Computed values

With r²SCAN, we obtain for Li15Nb16O48 (R3, rhombohedral) a unit-cell volume (hexagonal axes) of 2545 Å³ and a number of atoms in the cell of 237.
With GGA-PBE, we obtain for Pt2Al3 (P-3m1, trigonal) a volume of the conventional unit cell (Z = 1) of 81.42 Å³.
Calculations on Zn6HfO8 (Fm-3m) with r²SCAN yield a volume of the conventional unit cell (Z = 4) of 641.2 Å³.
Calculations on Ir4Ru5 (I4/mmm, tetragonal) with r²SCAN yield a conventional cell volume (Z = 2) of 250.5 Å³.
Calculations on Li2AgNbS4 (Pmn21) with r²SCAN yield a unit-cell volume of 356.6 Å³, a number of formula units Z of 2 and a volume per atom of 22.29 Å³.
Calculations on Ta4RuCo4Ni (P4/mmm) with PET-OMat-S (machine-learned potential) yield a volume of the unit cell of 140.2 Å³, a number of atoms in the cell of 10 and a volume per atom of 14.02 Å³.
Calculations on Zr4InSiN2 (P-6m2, hexagonal) with GGA-PBEsol yield a cell volume V (Z = 1) of 128.8 Å³.
Calculations on MgZnO2 (P-4m2, tetragonal) with DFT-LDA yield a volume of the conventional unit cell of 91.91 Å³ and a number of atoms in the cell of 8.
Calculations on Ca3Zn2In4 (C2/m) with r²SCAN yield a unit cell volume (Z = 2) of 450.2 Å³.
Calculations on Ti4ZrSiN2 (P-6m2, hexagonal) with BEEF-vdW yield a unit cell volume (Z = 1) of 110.1 Å³.
Calculations on Sr5Cr2V3O14 (P1, triclinic) with PBE+U yield a cell volume V of 333.6 Å³ and a number of formula units Z of 1.
Calculations on VSi3 (Pm-3n, cubic) with GGA-PBEsol yield a unit cell volume (8 atoms) of 105.1 Å³.